Calculations on the cesium potassium manganese iodide Cs$_{2}$KMnI$_{6}$ (P$\bar{3}$m1, trigonal) with HSE06 yield a theoretical band gap in one spin channel of 3.95 eV.
With r2SCAN, we obtain for the iron germanide Fe$_{13}$Ge$_{2}$ (C2/m, monoclinic) a heat of formation of -0.1 eV/atom.
With r2SCAN, we obtain for Ta$_{5}$Ru$_{6}$Al intermetallic (Immm, orthorhombic) a Ta 5d PDOS at E$_{F}$ (states/eV/Ta atom) of 0.65, a Ru 4d PDOS at E$_{F}$ (states/eV/Ru atom) of 0.58 and an Al 3p PDOS at E$_{F}$ (states/eV/Al atom) of 0.23.
With r2SCAN + SOC, we obtain for conduction-band electrons in zinc beryllium telluride ZnBeTe$_{2}$ (P$\bar{4}$m2, tetragonal) a Seebeck coefficient S at T = 900 K and doping concentration 1e+18 cm⁻³ of -549 uV/K, a Seebeck coefficient S at T = 900 K and doping concentration 1e+19 cm⁻³ of -357 uV/K, a Seebeck coefficient S at T = 900 K and doping concentration 1e+20 cm⁻³ of -206 uV/K and a Seebeck coefficient S at T = 900 K and doping concentration 1e+21 cm⁻³ of -125 uV/K.
With MACE-MPA-0 (machine-learned potential), we obtain for AlGa3P4 (Amm2) a ΔH$_{mix}$ relative to AlP (P42/mnm) and GaP (P42/mnm) of -0.199 meV per atom.
With r2SCAN, we obtain for the yttrium indium oxide YInO$_{3}$ (P6$_{3}$/mmc, hexagonal) (remark: has imaginary modes) a softest phonon mode frequency (negative if unstable) of -122 1/cm and a highest lattice vibrational frequency of 633 1/cm.
With r2SCAN+U, we obtain for CoLaSeO$_{6}$ (P312, trigonal) (300 K) a median MFP of heat-carrying phonons of 21 nm, a median heat-carrier speed of 3.0 km/s and a median τ$_{ph}$ (heat carriers) of 8.4 ps.
With r2SCAN+rVV10, we obtain for C$_{14}$H$_{8}$CuF$_{4}$N$_{4}$O$_{4}$ (P$\bar{1}$, triclinic) a convex hull distance ΔE$_{hull}$ of 275 meV per atom, a cohesive energy of the solid of 5.17 eV/atom and a theoretical density of 2.01 g/cm^3.
With r2SCAN, we obtain for a (10$\bar{1}$1) slab of SrCa$_{3}$Mg$_{8}$ intermetallic (R3m, rhombohedral) (top layer Sr, then 3 Mg) a work function Φ of 3.0 eV.
Calculations on the copper zinc fluoride Cu$_{2}$ZnF$_{8}$ (P4/mcc, tetragonal) with r2SCAN yield a V$_{zz}$ at the Zn nucleus of 0.69 ×10²¹ V/m², a quadrupole asymmetry parameter for zinc of 0.00, a magnitude of C$_{Q}$(Zn) of 2.02 MHz, a highest ν$_{NQR}$(Zn) of 0.607 MHz, a V$_{zz}$ at the Cu nucleus of -24.1 ×10²¹ V/m² and a quadrupole asymmetry parameter for copper of 0.04.
With LDA, we obtain for RbIBr$_{2}$ (R$\bar{3}$m, rhombohedral) (under uniaxial strain of +1.2% in the [0001] direction) an electron band mass of 0.70 m_0.
With r2SCAN with HSE06 band edges, we obtain for Cu vacancy in Cu2ZnSnSeS3 (P1) (site 1a at 0.21 0.74 0.47, in the growth that favours it most) a formation energy with the Fermi level at midgap of 0.49 eV.
Calculations on a Si-on-Sc substitution (SiSc) in cubic Sc$_{2}$O$_{3}$ with r2SCAN yield a metastable (0/+) donor level above the valence band of 4.43 eV and a metastable (-/0) acceptor level above the valence band of 4.19 eV.
Calculations on C$_{13}$H$_{8}$Br$_{2}$ClNO (P$\bar{1}$, triclinic) with r2SCAN+rVV10 yield an electron band mass of 9.90 m_0.
With r2SCAN, we obtain for SmAsSe (P4/nmm, tetragonal) a Se 4p-band center vs. E$_{F}$ (occupied states) of -2.24 eV.
Calculations on the vanadium platinum nitride V$_{2}$PtN (P6$_{3}$/mmc, hexagonal) with r2SCAN + SOC yield an orbital contribution to the V magnetic moment with spins oriented along the c axis of -0.001 μB.